DFT results

Task: estimate the DFT (r2SCAN) result for NaW4O8 in I4/m, No. 87.
Answer: unit cell volume (26 atoms) 290.9 Å³

Task: estimate the r2SCAN+rVV10 result for Th2PbSb in R-3m.
Answer: cell volume V (hexagonal axes) 394.2 Å³, number of atoms in the cell 12 and volume per atom 32.85 Å³

Q: What does HISS give for FeIn3 in P4_2/mnm, No. 136 (remark: doubtful: a missing or small moment may come from starting with too little spin, or none)?
A: The unit cell volume is 324.9 Å³ and the number of formula units Z is 4.

Q: What does hybrid DFT (HSE06) give for SrNiZn2 in R3m, No. 160?
A: The volume of the conventional unit cell (hexagonal axes) is 258.2 Å³ and the number of formula units Z is 3.

Q: What does DFT (r2SCAN) give for Sc3PS2 in P-3m1?
A: The volume of the conventional unit cell is 108.5 Å³, the number of formula units Z is 1 and the volume per atom is 18.08 Å³.

Q: What does r2SCAN+rVV10 give for Cu2CdSnTeSe3 in Cm, No. 8?
A: The cell volume (16 atoms) is 408.6 Å³.

Task: estimate the r2SCAN+U result for Ba2Sr2HgMn2O9 in P321, No. 150.
Answer: cell volume (Z = 3) 694.6 Å³

Q: What does WC give for CsRbKNaS2 in Pmm2, No. 25?
A: The unit cell volume (6 atoms) is 188.1 Å³.

Q: What does PET-OMat-S (machine-learned potential) give for Co2Ni2Pd in R-3m, No. 166?
A: The unit cell volume (hexagonal axes) is 178.3 Å³ and the number of formula units Z is 3.

Task: estimate the DFT (PBE) result for Ir2Sb in Fm-3m, No. 225.
Answer: cell volume (Z = 4) 223.7 Å³

Task: estimate the DFT (LDA) result for AlB2-type tantalum diboride.
Answer: cell volume (3 atoms) 26.53 Å³

Task: estimate the r2SCAN+rVV10 result for TaSn3S5Te3 in Pm, No. 6.
Answer: conventional cell volume (Z = 1) 321.2 Å³